DFT results

Calculations on LaRhSbO6 in P312 with r2SCAN meta-GGA yield a volume of the conventional unit cell of 124.4 Å³, a number of formula units Z of 1 and a volume per atom of 13.82 Å³.
Calculations on BaAu3TlIn2 in Pm with SevenNet-l3i5 (machine-learned potential) yield a cell volume V (14 atoms) of 365.2 Å³.
With r2SCAN+U, we obtain for K2MgCrF6 in I4/mmm a cell volume of 272.6 Å³, a number of formula units Z of 2 and a volume per atom of 13.63 Å³.
Calculations on CaPt<sub>2</sub>Ga<sub>2</sub> in I4/mmm with r2SCAN meta-GGA yield a unit cell volume (10 atoms) of 190.0 Å³ and a volume per atom of 19.00 Å³.
Calculations on Ba<sub>3</sub>GaN<sub>3</sub> in P6<sub>3</sub>/m with r2SCAN meta-GGA yield a unit cell volume (Z = 2) of 320.5 Å³.
Calculations on Ca<sub>2</sub>Pd<sub>6</sub>Ga in C2/m with GGA-PBEsol yield a conventional cell volume of 317.4 Å³ and a number of formula units Z of 2.
Calculations on monoclinic potassium lutetium tungstate with RPBE yield a cell volume V (48 atoms) of 671.5 Å³.
With r2SCAN meta-GGA, we obtain for Li<sub>3</sub>Ca<sub>3</sub>As<sub>2</sub>N in P31m a volume of the conventional unit cell (9 atoms) of 168.8 Å³.
With r2SCAN meta-GGA, we obtain for Cu<sub>3</sub>Sn in P6<sub>3</sub>/mmc a unit cell volume (Z = 2) of 112.7 Å³.
With vdW-DF3-opt1, we obtain for Zn2Au2LaMg in C2/m, #12 a unit cell volume of 239.7 Å³, a number of formula units Z of 2 and a volume per atom of 19.98 Å³.
Calculations on InGa<sub>2</sub>P<sub>2</sub>As in Cm with GGA-PBEsol yield a unit cell volume of 271.1 Å³ and a number of atoms in the cell of 12.
Calculations on TaMoB in Cmcm with r2SCAN+rVV10+SOC yield a conventional cell volume of 152.2 Å³, a number of formula units Z of 4 and a volume per atom of 12.68 Å³.
With HSE06 hybrid DFT, we obtain for AgInAt2 in I4/mcm a unit cell volume (Z = 4) of 581.0 Å³ and a volume per atom of 36.31 Å³.
With HSE06 hybrid DFT, we obtain for ScIrCoB<sub>2</sub> in I-4m2 a cell volume of 112.0 Å³, a number of formula units Z of 2 and a volume per atom of 11.20 Å³.
Calculations on TiTa<sub>6</sub>W in R3m with r2SCAN+rVV10 yield a unit cell volume (hexagonal axes) of 417.6 Å³ and a number of formula units Z of 3.
With revTPSS, we obtain for CsCl-type RhGa a unit cell volume (2 atoms) of 26.84 Å³.
With r2SCAN+U, we obtain for Na2MnGeF6 in R3 a conventional cell volume (hexagonal axes, 30 atoms) of 408.3 Å³ and a volume per atom of 13.61 Å³.
Calculations on ScAlP2 in P3m1 with DFT-LDA yield a volume of the conventional unit cell of 89.52 Å³, a number of formula units Z of 1 and a volume per atom of 22.38 Å³.
Calculations on CaMg<sub>3</sub>Au in P2<sub>1</sub>/m with r2SCAN meta-GGA yield a volume of the conventional unit cell of 238.7 Å³ and a number of atoms in the cell of 10.
Calculations on La<sub>2</sub>Ni<sub>2</sub>Sn in Immm with r2SCAN meta-GGA yield a volume of the unit cell (Z = 2) of 222.6 Å³ and a volume per atom of 22.26 Å³.
With GGA-PBEsol, we obtain for Li<sub>2</sub>HgSiTe<sub>4</sub> in I-42m a unit cell volume (16 atoms) of 474.2 Å³ and a volume per atom of 29.64 Å³.
With r2SCAN+rVV10, we obtain for Pb2Hf2Ge11O30 in P-31m a cell volume V of 458.1 Å³ and a number of formula units Z of 1.
With GGA-PBEsol, we obtain for SrZrO3 in P21/m a unit cell volume (10 atoms) of 183.2 Å³.
Calculations on CuWF<sub>8</sub> in P6<sub>3</sub>/mmc with r2SCAN+rVV10 yield a cell volume V (20 atoms) of 286.6 Å³ and a volume per atom of 14.33 Å³.